First-principles data

TlCuScCl6 (C2, monoclinic) | r2SCAN+U+rVV10 | volume: 27.0 Å³/atom
Sr5Ru3 (P321, trigonal) | r²SCAN (remark: the magnetic order is undecided) | maximum local magnetic moment: 0.06 Bohr magnetons | magnetization: 0.01 T | absolute spin polarisation at the Fermi level: 7 %
Zr3Pd4Bi4 (I-42m, tetragonal) | r²SCAN | mean net atomic charge of Zr from Bader analysis: 1.65 e | mean net atomic charge of Pd from Bader analysis: -1.01 e | mean net atomic charge of Bi from Bader analysis: -0.22 e
Zn3Mn3O8 (C2/m, monoclinic) | r2SCAN+U | Zn 3d orbital occupancy per atom: 9.9 | occupied Zn 3d band centre relative to the VBM: -5.80 eV | Mn 3d orbital occupancy per atom: 4.9 | occupied Mn 3d band centre relative to the VBM: -4.65 eV | O 2p orbital occupancy per atom: 5.2 | occupied O 2p band centre relative to the VBM: -4.39 eV
PbNb3S6 (P63/mcm), neutral Nb vacancy, site 4c at 1/3 2/3 0.25, Nb-rich | r²SCAN | defect formation energy: 5.26 eV
BaAgZnIn2 (Imm2, orthorhombic) | r²SCAN | Zn–In nearest-neighbor distance: 2.73 Å | Ag–Zn nearest-neighbor distance: 2.77 Å | Ba–In nearest-neighbor distance: 3.64 Å
Au2CdGeSe2Te2 (Fmm2, orthorhombic), lattice parameters set to Ag2CdGeSe2Te2 values | r²SCAN | mean nearest-neighbour distance: 2.577 Å | mean bond length between the Au site and its 4 nearest neighbours: 2.679 Å
CsK2AsO4 (I-42m, tetragonal) | r²SCAN | lowest zone-center optical phonon frequency (negative if imaginary): 51.39 cm^-1 | one-third of the trace of the high-frequency dielectric tensor: 2.546 | directionally averaged long-wavelength refractive index: 1.596 | optical anisotropy Δn (ne − no): 0.000
ZrCu4Al (P6/mmm, hexagonal) | r²SCAN | imaginary part of the interband dielectric function at 0.5 eV: 78 | imaginary part of the interband dielectric function at 0.75 eV: 33 | imaginary part of the interband dielectric function at 1 eV: 30 | imaginary part of the interband dielectric function at 1.25 eV: 36 | imaginary part of the interband dielectric function at 1.5 eV: 21 | imaginary part of the interband dielectric function at 2 eV: 10
HgMg2S2Se (R3m, rhombohedral) | HISS+SOC | calculated direct band gap: 1.865 eV | hole eff. mass (directional harmonic avg.): 0.349 m₀ | arithmetic mean of the Voigt and Reuss shear moduli: 19.35 GPa | Hill-averaged Young's modulus: 52.30 GPa | elastic modulus C11: 87.33 GPa | elastic modulus C12: 49.03 GPa
TlIn5S6 (P21/m) | r2SCAN+rVV10 | formation energy from the elements: -0.71 eV per atom
NbMn3Rh4 (P4/mmm) | r²SCAN | volume: 14.6 Å³/atom